{"compound": "PtNiCoAl3", "space_group": "P4mm", "method": "SCAN", "remark": "doubtful: it includes the strain energy of another functional's geometry", "formation energy [eV per atom]": -0.87}